DFT results

| crystal | symmetry | functional | result |
|---|---|---|---|
| HfBeB | Pmmm | GGA-PBEsol | logarithmic mean energy of the phonons that couple 31.2 meV; London penetration depth without defects 44 nm; coherence length without defects 382 nm; spread of the superconducting gap over the Fermi surface 44 %; product of λ and the phonons' mean square energy 1085 meV² |
| RaAc3 | Pm-3m | GGA-PBEsol | logarithmic mean energy of the phonons that couple 5.8 meV; London penetration depth without defects 63 nm; coherence length without defects 48 nm; spread of the superconducting gap over the Fermi surface 24 %; product of λ and the phonons' mean square energy 44 meV² |
| NaPb₃ | Pm3̄m | GGA-PBEsol | logarithmic mean energy of the phonons that couple 6.0 meV; London penetration depth without defects 39 nm; coherence length without defects 144 nm; spread of the superconducting gap over the Fermi surface 31 %; product of λ and the phonons' mean square energy 47 meV² |
| YZr2 | P6/mmm | GGA-PBEsol | logarithmic mean energy of the phonons that couple 13.8 meV; London penetration depth without defects 73 nm; coherence length without defects 82 nm; spread of the superconducting gap over the Fermi surface 77 %; product of λ and the phonons' mean square energy 145 meV² |
| maslovite (BiPtTe) | - | GGA-PBEsol | logarithmic mean energy of the phonons that couple 8.1 meV; London penetration depth without defects 62 nm; coherence length without defects 542 nm; spread of the superconducting gap over the Fermi surface 73 %; product of λ and the phonons' mean square energy 57 meV² |
| Li₇B₂ | P3̄m1 | GGA-PBEsol | logarithmic mean energy of the phonons that couple 26.9 meV; London penetration depth without defects 44 nm; coherence length without defects 1520 nm; spread of the superconducting gap over the Fermi surface 590 %; product of λ and the phonons' mean square energy 749 meV² |
| Ba2PtAuSb2 | P-6m2 | GGA-PBEsol | logarithmic mean energy of the phonons that couple 8.2 meV; London penetration depth without defects 73 nm; coherence length without defects 4496 nm; product of λ and the phonons' mean square energy 38 meV² |
| LaGa₄ | I4/mmm | GGA-PBEsol | logarithmic mean energy of the phonons that couple 9.4 meV; London penetration depth without defects 48 nm; coherence length without defects 1344 nm; product of λ and the phonons' mean square energy 82 meV² |
| PbPdTe | P213 | GGA-PBEsol | logarithmic mean energy of the phonons that couple 8.7 meV; product of λ and the phonons' mean square energy 43 meV² |
| LiOsAl₂ | Fm3̄m | GGA-PBEsol | logarithmic mean energy of the phonons that couple 16.4 meV; London penetration depth without defects 36 nm; coherence length without defects 2765 nm; product of λ and the phonons' mean square energy 243 meV² |
| BaIrSi | P2₁3 | GGA-PBEsol | logarithmic mean energy of the phonons that couple 10.7 meV; London penetration depth without defects 91 nm; coherence length without defects 31 nm; spread of the superconducting gap over the Fermi surface 10 %; product of λ and the phonons' mean square energy 330 meV² |
| rock-salt LuBi | Fm-3m | GGA-PBEsol | logarithmic mean energy of the phonons that couple 10.1 meV; product of λ and the phonons' mean square energy 19 meV² |